Calculations on In2Ga2Al3Sb7 (I-4m2) with r2SCAN yield a cell volume of 864.6 Å³, a number of atoms in the cell of 28 and a volume per atom of 30.88 Å³. With r2SCAN, we obtain for Ni2Pd6B (Pmmm, No. 47) a cell volume of 119.9 Å³ and a number of atoms in the cell of 9. Calculations on Ti6MnC6N (R-3, No. 148) with r2SCAN yield a cell volume (hexagonal axes, Z = 3) of 413.3 Å³. With SevenNet-0 (machine-learned potential), we obtain for Zr3IrCo2 (P-3m1, No. 164) a cell volume of 204.7 Å³ and a number of formula units Z of 2. With MACE-MPA-0 (machine-learned potential), we obtain for Sr2GaSbO6 (Fm-3m) a cell volume (Z = 4) of 509.2 Å³ and a volume per atom of 12.73 Å³. Calculations on monoclinic AlNbO4 (C2/m) with PBE yield a cell volume of 290.5 Å³ and a number of atoms in the cell of 24. Calculations on In2Sn (Fm-3m, No. 225) with MACE-MPA-0 (machine-learned potential) yield a cell volume (Z = 4) of 388.2 Å³ and a volume per atom of 32.35 Å³. Calculations on GaAl2P3 (P3m1, No. 156) with r2SCAN yield a cell volume of 244.8 Å³ and a number of atoms in the cell of 12. With optB88-vdW, we obtain for Ba2CoAuN (P4/mmm, No. 123) a cell volume of 117.0 Å³ and a number of formula units Z of 1. Calculations on SrCF (C2/m, No. 12) with r2SCAN yield a cell volume (Z = 4) of 212.8 Å³ and a volume per atom of 17.73 Å³. With r2SCAN, we obtain for EuIr4In2Ge4 (I-42m) a cell volume (Z = 2) of 419.8 Å³ and a volume per atom of 19.08 Å³. With r2SCAN+rVV10, we obtain for CoCu2Be2 (I4/mmm, No. 139) a cell volume of 94.00 Å³, a number of formula units Z of 2 and a volume per atom of 9.400 Å³.